GdInF6 (space group Fm-3m) by r2SCAN => effective density of valence states at 300 K 8.8e+20 per cm³, distance to the next valence band of its spin 0.00 eV, distance to the valence top of the other spin 0.63 eV
KCuC2O6 (space group #148) by r2SCAN => effective density of valence states at 300 K 6.4e+20 per cm³, distance to the next valence band of its spin 0.10 eV, distance to the valence top of the other spin 0.02 eV
CrGaAsO6 (space group #102) by r2SCAN+U => effective density of valence states at 300 K 7.9e+19 per cm³, distance to the next valence band of its spin 0.00 eV, distance to the valence top of the other spin 0.24 eV
Gd2O2BrCl (space group P4mm) by r2SCAN+rVV10 => effective density of valence states at 300 K 1.4e+20 per cm³, distance to the next valence band of its spin 0.00 eV, distance to the valence top of the other spin 0.01 eV
CaMnF4 (space group C2/c) by r2SCAN+U => effective density of valence states at 300 K 4.4e+20 per cm³, distance to the next valence band of its spin 0.04 eV, distance to the valence top of the other spin 2.66 eV
lithium chromium oxide (Li4CrO4) (space group #63) by r2SCAN+U => effective density of valence states at 300 K 1.3e+20 per cm³, distance to the next valence band of its spin 0.34 eV, distance to the valence top of the other spin 2.14 eV
Rb2KPu3O12 (space group R-3m) by r2SCAN => effective density of valence states at 300 K 1.4e+20 per cm³, distance to the next valence band of its spin 0.12 eV, distance to the valence top of the other spin 0.08 eV
C30H10Eu4O26 (space group #2) by r2SCAN+rVV10 => effective density of valence states at 300 K 3.7e+20 per cm³, distance to the next valence band of its spin 0.01 eV, distance to the valence top of the other spin 0.03 eV
Fe3ZnCa4Si8O24 (space group #3) by r2SCAN+U => effective density of valence states at 300 K 4.6e+20 per cm³, distance to the next valence band of its spin 0.14 eV, distance to the valence top of the other spin 0.11 eV
CoLi4GeO6 (space group #5) by r2SCAN+U => effective density of valence states at 300 K 1.3e+20 per cm³, distance to the next valence band of its spin 0.25 eV, distance to the valence top of the other spin 0.14 eV
cesium cadmium plutonium telluride (CsCdPuTe3) (space group #63) by r2SCAN+rVV10 => effective density of valence states at 300 K 8.1e+18 per cm³, distance to the next valence band of its spin 0.18 eV, distance to the valence top of the other spin 0.64 eV
CsGeVI6 (space group #5) by r2SCAN+U+rVV10 => effective density of valence states at 300 K 7.4e+19 per cm³, distance to the next valence band of its spin 0.53 eV, distance to the valence top of the other spin 0.23 eV
LiFe5O8 (space group P4332) by r2SCAN+U => effective density of valence states at 300 K 1.1e+20 per cm³, distance to the next valence band of its spin 0.00 eV, distance to the valence top of the other spin 0.35 eV
NbV3(PO4)6 (space group P1) by r2SCAN+U => effective density of valence states at 300 K 6.1e+20 per cm³, distance to the next valence band of its spin 0.09 eV, distance to the valence top of the other spin 1.08 eV
barium chromium sulfide (Ba3Cr2S6) (space group #167) by r2SCAN => effective density of valence states at 300 K 7.1e+19 per cm³, distance to the next valence band of its spin 0.00 eV, distance to the valence top of the other spin 0.49 eV
CsRhHF6 (space group #2) by r2SCAN => effective density of valence states at 300 K 6.6e+20 per cm³, distance to the next valence band of its spin 0.03 eV, distance to the valence top of the other spin 0.26 eV
sodium indium chromium oxide (Na3InCr2O6) (space group #12) by r2SCAN+U => effective density of valence states at 300 K 3.5e+20 per cm³, distance to the next valence band of its spin 0.00 eV, distance to the valence top of the other spin 1.13 eV
LiCrVP4O14 (space group #1) by r2SCAN+U => effective density of valence states at 300 K 5.3e+20 per cm³, distance to the next valence band of its spin 0.16 eV, distance to the valence top of the other spin 0.87 eV
Mn2OF3 (space group Imma) by r2SCAN+U => effective density of valence states at 300 K 2e+20 per cm³, distance to the next valence band of its spin 0.31 eV, distance to the valence top of the other spin 1.93 eV
terbium chromate(V) (space group #98) by r2SCAN+U => effective density of valence states at 300 K 6.7e+20 per cm³, distance to the next valence band of its spin 0.00 eV, distance to the valence top of the other spin 2.11 eV
cesium yttrium neptunium selenide (Cs4Y3NpSe8) (space group #166) by r2SCAN+rVV10 => effective density of valence states at 300 K 4.7e+19 per cm³, distance to the next valence band of its spin 0.00 eV, distance to the valence top of the other spin 1.32 eV
VH2P3O10 (space group #14) by r2SCAN+U => effective density of valence states at 300 K 6e+20 per cm³, distance to the next valence band of its spin 0.00 eV, distance to the valence top of the other spin 2.17 eV
rubidium neptunium titanium oxide (RbNpTiO5) (space group #15) by r2SCAN => effective density of valence states at 300 K 2.7e+20 per cm³, distance to the next valence band of its spin 0.02 eV, distance to the valence top of the other spin 1.69 eV
barium copper plutonium sulfide (BaCuPuS3) (space group #63) by r2SCAN => effective density of valence states at 300 K 2.1e+19 per cm³, distance to the next valence band of its spin 0.19 eV, distance to the valence top of the other spin 1.16 eV